DFT results

formula	space group	system	theory	HSE06+G0W0 band gap [eV]	smallest same-spin direct gap from G0W0 on top of HSE06 [eV]	spin splitting of the conduction band edge (HSE06+G0W0) [eV]	splitting between majority- and minority-spin valence band edges in HSE06-based G0W0 [eV]
Mn2TaMoO6	R3	start: HSE06	G0W0@HSE06	3.49	3.95	0.42	1.07
Fe2Ni3Mg6O12	#5	start: HSE06	G0W0@HSE06	4.21	4.25	1.97	0.13